Calculated properties

[vdW-DF-C09] HfCu2Se3 (P21/m), two-dimensional (2D) nanosheet, 2-layer-thick film: computed band-gap energy = 0.48 eV
[WC] LiCd2GaTe4 (I-42m): computed band-gap energy = 1.23 eV